Calculated properties

CdZnSn2O6 in R3
functional: PBEsol
volume of the unit cell (hexagonal axes): 364.2 Å³
number of formula units Z: 3

CdSiN2 in R-3m, #166
functional: AM05
volume of the unit cell (hexagonal axes): 182.4 Å³
number of atoms in the cell: 12

InZrTe2 in P-6m2
functional: r²SCAN
volume of the unit cell: 117.6 Å³
number of formula units Z: 1
volume per atom: 29.41 Å³

LaMn2GeSi in I4mm, #107
functional: r²SCAN
volume of the unit cell: 191.2 Å³
number of formula units Z: 2

RbNbTeO6 in Imma, #74
functional: r²SCAN
volume of the unit cell (36 atoms): 545.8 Å³
volume per atom: 15.16 Å³

SrCdZnSi2 in I-4m2, #119
functional: r²SCAN
volume of the unit cell: 208.4 Å³
number of atoms in the cell: 10

CuFeSe2 in P-42m
functional: B3LYP
volume of the unit cell (8 atoms): 194.8 Å³

MnCo2 in I4/mmm
functional: r²SCAN
volume of the unit cell: 70.56 Å³
number of formula units Z: 2